{"formula": "Sr3Sc2O5Te", "sg": "P4/mmm, No. 123", "xc": "DFT-r2SCAN", "modulus of rigidity [GPa]": 49.4, "Young's modulus of elasticity [GPa]": 125, "Poisson's ratio ν": 0.27, "ρ [g/cm3]": 4.88, "bulk modulus of elasticity [GPa]": 84.4, "universal anisotropy index A^U": 0.56}
{"formula": "Fe2VSi (110)", "sg": "Fm-3m, No. 225", "case": "Fe2VSi-terminated, with Fe2VSi beneath", "xc": "DFT-r2SCAN", "surface energy [J m⁻²]": 2.4}
{"formula": "SrLa2Pd4As4", "sg": "Pmmm", "xc": "DFT-r2SCAN", "ρλ product along the least favorable axis [×10⁻¹⁶ Ω m²]": 68.7}
{"formula": "chalcopyrite AgAlS2", "xc": "DFT-r2SCAN", "conduction-band density-of-states effective mass [m₀]": 0.25, "conduction-band effective DOS at room temperature [per cm³]": 3.1e+18, "CB1–CB2 separation [eV]": 0.65, "hole effective mass m_h* [m₀]": 2.2, "hole density-of-states effective mass [m₀]": 6.3, "hole effective density of states (Nv) at room temperature [per cm³]": 4e+20}
{"formula": "Sc3Hf2AlRh6", "sg": "Immm, No. 71", "xc": "SevenNet-l3i5 (machine-learned potential)", "remark": "doubtful: it relaxed to a cell whose proportions differ from the given one's by over 8%", "shear sound speed (polycrystalline) [km/s]": 1.650, "θ_D^el [K]": 218.8}
{"formula": "Hf3CoTe", "sg": "P2_1/m, No. 11", "xc": "DFT-r2SCAN", "mean atoms-in-molecules (AIM) basin volume for Hf [Å^3]": 17.2, "mean atoms-in-molecules (AIM) basin volume for Co [Å^3]": 17.9, "mean atoms-in-molecules (AIM) basin volume for Te [Å^3]": 31.3}
{"formula": "La5Pd", "sg": "Cmmm", "xc": "DFT-r2SCAN", "absorption cross section per particle volume (C_abs/V) for a small sphere immersed in water, 400 to 700 nm [μm²/μm³]": 18, "absorption cross section per particle volume (C_abs/V) for a small sphere immersed in water, 700 to 1350 nm [μm²/μm³]": 3.8}
{"formula": "SrAl2Si2 (10-11)", "sg": "P-3m1, No. 164", "case": "Al-terminated, with Si beneath", "xc": "DFT-r2SCAN", "workfunction [eV]": 3.5}
{"formula": "SrHgGeSe4", "sg": "Ama2, No. 40", "xc": "r2SCAN+rVV10", "hole effective mass along b [m₀]": 0.32, "c-axis hole effective mass [m₀]": 0.91, "effective hole mass parallel to a [m₀]": 2.4}
{"formula": "Mn3CoPd12", "sg": "P4/mmm, No. 123", "xc": "r2SCAN + spin-orbit coupling", "spin part of the magnetisation [T]": 0.91}
{"formula": "Mg2PtZn", "sg": "I-4m2", "xc": "DFT-r2SCAN", "N_5d(E_F) of Pt in states/(eV·Pt atom)": 0.13, "N_3d(E_F) of Zn in states/(eV·Zn atom)": 0.004}
{"formula": "Cs3Re3S4I4", "sg": "Fm-3m, No. 225", "xc": "r2SCAN+rVV10", "conduction-band density-of-states effective mass [m₀]": 4.5, "conduction-band effective DOS at room temperature [per cm³]": 2.4e+20, "CB1–CB2 separation [eV]": 0.00, "hole effective mass m_h* [m₀]": 14, "hole density-of-states effective mass [m₀]": 12, "hole effective density of states (Nv) at room temperature [per cm³]": 1e+21}
{"formula": "ZnTiO3(0001)/MoSe2(0001) interface", "xc": "r2SCAN+rVV10 with HSE06 band edges", "ΔE_v (ZnTiO3 relative to MoSe2) [eV]": -1.45, "ΔE_c (ZnTiO3 relative to MoSe2) [eV]": 1.91}
{"formula": "Sc4MgCu2Ag", "sg": "R-3m, No. 166", "xc": "DFT-r2SCAN", "plasma energy ħω_p [eV]": 3.81, "root-mean-square Fermi velocity [×10⁵ m/s]": 3.65, "ρ_0λ product [×10⁻¹⁶ Ω m²]": 13.0, "lowest Drude plasma frequency [eV]": 3.53, "maximum plasma frequency [eV]": 3.95, "product of resistivity and electron mean free path along the most favourable axis [×10⁻¹⁶ Ω m²]": 12.3}
{"formula": "Ho2Cu(SO4)2(TeO3)2 (010)", "sg": "P-1, No. 2", "case": "O-terminated, with O and Te beneath", "xc": "DFT-r2SCAN", "surface energy [J m⁻²]": 0.4}
{"formula": "NaTlWS4", "sg": "P2_1/m, No. 11", "xc": "r2SCAN+rVV10", "E above hull [meV atom⁻¹]": 25, "cohesive energy of the solid [eV/atom]": 4.22, "ρ [g/cm3]": 4.85, "energy of formation including the spin-orbit interaction [eV/atom]": -0.737}
{"formula": "Sr2In3Bi3", "sg": "Pmmm", "xc": "r2SCAN+rVV10", "width of the energy range where the principal components of Re ε differ in sign [eV]": 0.00, "mean interband ε″ (800–2500 nm)": 57}
{"formula": "Hg3GeS2F6", "sg": "C2/m", "xc": "r2SCAN shifted to the HSE06 gap", "absorption threshold for vertical transitions at α = 1 μm⁻¹ [eV]": 4.31, "calculated absorption onset energy minus bandgap [eV]": 0.25, "absorption threshold for vertical transitions at α = 10 μm⁻¹ [eV]": 4.92, "589 nm absorption coefficient due to k-conserving transitions [per μm]": 0.00, "ideal solar cell efficiency η (thickness L = 0.5 μm, direct absorption) [%]": 0.0}
{"formula": "Pt7InB2", "sg": "C222, No. 21", "xc": "DFT-r2SCAN", "absolute value of the nuclear quadrupole coupling constant of boron [MHz]": 0.422, "highest zero-field quadrupole resonance frequency of the B nuclei [MHz]": 0.240}
{"formula": "La2YZn2Ga2", "sg": "R-3m", "xc": "DFT-r2SCAN", "ε″ (interband, 3 eV)": 12, "ε″ (interband, 5 eV)": 9.0}
{"formula": "urusovite (CuAlO(AsO4))", "xc": "DFT-r2SCAN", "c-axis hole effective mass [m₀]": 6.0, "hole effective mass along b [m₀]": 46}
{"formula": "In2S3", "sg": "Fddd, No. 70", "xc": "DFT-r2SCAN", "Fröhlich coupling constant α for electrons": 1.72, "e⁻ polaron binding energy [meV]": 55, "electron polaron effective mass [m₀]": 0.95, "average LO phonon energy [meV]": 31}
{"formula": "WNi4", "sg": "I4/m, No. 87", "case": "uniaxial ε_[100] = +2%, ε_⊥ = 0", "xc": "DFT-r2SCAN", "remark": "without LO-TO splitting", "highest-frequency Γ mode without LO–TO splitting [cm-1]": 260}
{"formula": "CaCrP2O7", "sg": "P-1, No. 2", "case": "600 K", "xc": "r2SCAN+U", "frequency below which phonons contribute 50% of κ_L [cm-1]": 85, "frequency below which phonons contribute 90% of κ_L [cm-1]": 520}